{"compound": "Zr7O11N2", "space_group": "P1", "method": "r²SCAN", "remark": "signs depend on the cell's orientation", "ionic part of the EO coefficient r33 [pm/V]": -1.34, "ionic part of the EO coefficient r23 [pm/V]": 1.51, "ionic part of the EO coefficient r13 [pm/V]": 1.47, "ionic part of the EO coefficient r51 [pm/V]": 1.05, "ionic part of the EO coefficient r11 [pm/V]": -1.02, "ionic part of the EO coefficient r42 [pm/V]": 0.50}
{"compound": "AlSbSe₃", "space_group": "Cmc2₁, no. 36", "method": "r²SCAN and r²SCAN+rVV10", "remark": "signs depend on the cell's orientation", "ionic part of the EO coefficient r33 [pm/V]": 4.10, "ionic part of the EO coefficient r42 [pm/V]": 2.10, "ionic part of the EO coefficient r23 [pm/V]": 1.63, "ionic part of the EO coefficient r51 [pm/V]": -2.48, "ionic part of the EO coefficient r13 [pm/V]": -0.38}
{"compound": "CdP2", "space_group": "Pna21", "method": "r²SCAN", "remark": "signs depend on the cell's orientation", "ionic part of the EO coefficient r42 [pm/V]": 0.22, "ionic part of the EO coefficient r33 [pm/V]": -0.20, "ionic part of the EO coefficient r23 [pm/V]": -0.50, "ionic part of the EO coefficient r51 [pm/V]": -0.03, "ionic part of the EO coefficient r13 [pm/V]": 0.16}
{"compound": "wurtzite-stannite copper zinc silicon selenide", "method": "r²SCAN", "remark": "signs depend on the cell's orientation", "ionic part of the EO coefficient r33 [pm/V]": -0.41, "ionic part of the EO coefficient r23 [pm/V]": 0.64, "ionic part of the EO coefficient r42 [pm/V]": 0.28, "ionic part of the EO coefficient r51 [pm/V]": 0.34, "ionic part of the EO coefficient r13 [pm/V]": 0.24}
{"compound": "CuInSiTe4", "space_group": "I-4", "method": "r²SCAN and r²SCAN+rVV10", "remark": "signs depend on the cell's orientation", "ionic part of the EO coefficient r41 [pm/V]": -1.22, "ionic part of the EO coefficient r63 [pm/V]": -0.60, "ionic part of the EO coefficient r51 [pm/V]": 0.25, "ionic part of the EO coefficient r13 [pm/V]": 0.34}
{"compound": "CdSbP", "space_group": "C2, no. 5", "method": "r²SCAN and r²SCAN+rVV10", "remark": "signs depend on the cell's orientation", "ionic part of the EO coefficient r32 [pm/V]": -2.97, "ionic part of the EO coefficient r52 [pm/V]": 1.39, "ionic part of the EO coefficient r22 [pm/V]": -0.64, "ionic part of the EO coefficient r61 [pm/V]": 0.13, "ionic part of the EO coefficient r41 [pm/V]": 0.10, "ionic part of the EO coefficient r63 [pm/V]": 0.17}
{"compound": "BaCaAuSb (barium calcium gold antimonide)", "space_group": "F-43m, no. 216", "method": "r²SCAN and r²SCAN+rVV10", "remark": "signs depend on the cell's orientation", "ionic part of the EO coefficient r41 [pm/V]": 1.10}
{"compound": "RbSc(SeO3)2", "space_group": "P63mc", "method": "r²SCAN", "remark": "signs depend on the cell's orientation", "ionic part of the EO coefficient r33 [pm/V]": 0.18, "ionic part of the EO coefficient r51 [pm/V]": -0.89, "ionic part of the EO coefficient r13 [pm/V]": 0.44}
{"compound": "TiFeRuSi (titanium iron ruthenium silicide)", "space_group": "F-43m, no. 216", "method": "r²SCAN", "remark": "signs depend on the cell's orientation", "ionic part of the EO coefficient r41 [pm/V]": -0.17}
{"compound": "CuAlTeSe", "space_group": "Cc", "method": "r²SCAN", "remark": "signs depend on the cell's orientation", "ionic part of the EO coefficient r42 [pm/V]": -0.47, "ionic part of the EO coefficient r51 [pm/V]": 0.47, "ionic part of the EO coefficient r23 [pm/V]": -0.30, "ionic part of the EO coefficient r13 [pm/V]": 0.32, "ionic part of the EO coefficient r53 [pm/V]": 0.31, "ionic part of the EO coefficient r31 [pm/V]": -0.07}
{"compound": "Zn₂SiSe₄", "space_group": "I-42m, no. 121", "method": "r²SCAN", "remark": "signs depend on the cell's orientation", "ionic part of the EO coefficient r41 [pm/V]": -0.77, "ionic part of the EO coefficient r63 [pm/V]": -0.23}
{"compound": "In₂AlP₃ (indium aluminum phosphide)", "space_group": "I-4m2, no. 119", "method": "r²SCAN", "remark": "signs depend on the cell's orientation", "ionic part of the EO coefficient r51 [pm/V]": 0.39, "ionic part of the EO coefficient r13 [pm/V]": 0.55}